| crystal | symmetry | system | method | remark | result |
|---|---|---|---|---|---|
| ordered GeSe0.875S0.125 | P-1 | nitrogen-for-sulfur substitution (NS) | r2SCAN+rVV10 with HSE06 band edges | further charges may be stable | number of unpaired spins in charge state 0 1; number of unpaired spins in charge state -1 0.00 |
| Hf2InB | P6_3/mmc | - | r2SCAN meta-GGA | - | unscreened Drude plasma energy 4.47 eV; minimum Drude plasma frequency over polarization directions 2.34 eV; lowest plasmon excitation energy 15.92 eV; absorptance averaged over the solar spectrum in the opaque limit 47 %; visible light transmission (VLT) through a 10 nm film 35 %; spectral width of the hyperbolic regime 0.00 eV |